formula  space group  case  functional  total magnetic moment per atom [μB/atom]
CaO₁₂Sn₃Ti₄  No. 11  -  r²SCAN  0.0
Co₂Pd  No. 164  -  r²SCAN  1.3
GeMoNi₁₄  No. 123  -  r²SCAN  0.0
Li4GaRuO6  C2  -  r²SCAN  0.0
Hf₂Sb₃Zr₃  No. 193  -  r²SCAN  0.2
Na2LiVO4  P-1  -  r²SCAN  0.0
HfSe₄V  No. 164  2/2 SL  MGGAC  0.2
LiMo₂NpO₈  No. 5  -  r²SCAN  0.0
CoMn₂O₉Sr₄  No. 1  -  r²SCAN+U  0.1
Cr₂Mg₂O₇  No. 2  -  r²SCAN+U  0.2
InGaSe3  P61  -  HSE06  0.0
IrScSi  No. 62  -  r²SCAN+rVV10  0.0
OsC₆N₄H₈Cl₄  No. 2  -  r²SCAN+rVV10  0.0
CeGa₂GdI₂  No. 156  -  r²SCAN+rVV10  0.0
Cu₂Ni₅Zn₄  No. 2  -  r²SCAN  0.0
Bi₂SiTi₆  No. 189  -  r²SCAN  0.0
Rb2MnF6  P63mc  spins ferromagnetic  HSE06  0.3
Ni₂P₄Sr₃Zn₂  No. 164  -  r²SCAN  0.0
α-CoNaO₄P  -  -  r²SCAN+U  0.0
AmNaO₆Ra₂  No. 225  -  r²SCAN  0.0
CoFeTaTi  No. 216  biaxial ε∥ = -3%, (001) plane  r²SCAN+SOC  0.5
Rh₂Sb₂Sr  No. 129  -  r²SCAN  0.0
Zr7Ni4As8  Pm  -  r²SCAN  0.0
NaCo₂(SeO₄)₂(OH)·H₂O  No. 8  -  r²SCAN+U  0.0